Zr4Al3C6 (P63/mmc), neutral Zr vacancy, site 4e at 0 0 0.12, Zr-rich by DFT-r2SCAN → formation energy 6.38 eV